r2SCAN+rVV10 run on In–Ge–Sb–Se glass (6 at.% In, 23 at.% Ge, 22 at.% Sb and 49 at.% Se) (remark: a learned potential made the glass) finished: harmonic heat capacity (500 K) = 0.276 J/(g K), harmonic heat capacity (600 K) = 0.277 J/(g K)
r2SCAN+rVV10 run on LaYAlON glass (23.9 at.% La, 10.6 at.% Y, 9.8 at.% Al, 34 at.% O and 21.7 at.% N) (remark: a learned potential made the glass) finished: harmonic heat capacity (100 K) = 0.177 J/(g K), harmonic heat capacity (150 K) = 0.252 J/(g K), harmonic heat capacity (200 K) = 0.307 J/(g K), harmonic heat capacity (250 K) = 0.345 J/(g K), harmonic heat capacity (300 K) = 0.372 J/(g K), harmonic heat capacity (400 K) = 0.405 J/(g K)
r2SCAN+rVV10 run on amorphous In49Zn26Sn25 oxide (remark: a learned potential made the glass) finished: harmonic heat capacity (500 K) = 0.445 J/(g K), harmonic heat capacity (600 K) = 0.458 J/(g K)
r2SCAN+rVV10 run on tin indium aluminum oxide glass (In/(Sn+In+Al) = 0.21, Al/(Sn+In+Al) = 0.11) (remark: a learned potential made the glass) finished: harmonic heat capacity (100 K) = 0.158 J/(g K), harmonic heat capacity (150 K) = 0.238 J/(g K), harmonic heat capacity (200 K) = 0.302 J/(g K), harmonic heat capacity (250 K) = 0.350 J/(g K), harmonic heat capacity (300 K) = 0.386 J/(g K), harmonic heat capacity (400 K) = 0.432 J/(g K)
r2SCAN+rVV10 run on SiBN glass (atomic ratio Si:B:N = 30:15:55, density 2.854 g/cm³) (remark: a learned potential made the glass) finished: harmonic heat capacity (100 K) = 0.153 J/(g K), harmonic heat capacity (150 K) = 0.309 J/(g K), harmonic heat capacity (200 K) = 0.463 J/(g K), harmonic heat capacity (250 K) = 0.603 J/(g K), harmonic heat capacity (300 K) = 0.724 J/(g K), harmonic heat capacity (400 K) = 0.913 J/(g K)
r2SCAN+rVV10 run on boron lithium aluminum oxide glass (Li/(B+Li+Al) = 0.35, Al/(B+Li+Al) = 0.08) (remark: a learned potential made the glass) finished: harmonic heat capacity (100 K) = 0.372 J/(g K), harmonic heat capacity (150 K) = 0.582 J/(g K), harmonic heat capacity (200 K) = 0.765 J/(g K), harmonic heat capacity (250 K) = 0.920 J/(g K), harmonic heat capacity (300 K) = 1.05 J/(g K), harmonic heat capacity (400 K) = 1.25 J/(g K)
r2SCAN+rVV10 run on SiC glass (atomic ratio Si:C = 46:54, density 2.310 g/cm³) (remark: a learned potential made the glass) finished: harmonic heat capacity (100 K) = 0.185 J/(g K), harmonic heat capacity (150 K) = 0.366 J/(g K), harmonic heat capacity (200 K) = 0.533 J/(g K), harmonic heat capacity (250 K) = 0.673 J/(g K), harmonic heat capacity (300 K) = 0.786 J/(g K), harmonic heat capacity (400 K) = 0.945 J/(g K)
r2SCAN+rVV10 run on C:H glass (10 at.% H, density 2.588 g/cm³) (remark: a learned potential made the glass) finished: harmonic heat capacity (500 K) = 1.30 J/(g K), harmonic heat capacity (600 K) = 1.49 J/(g K)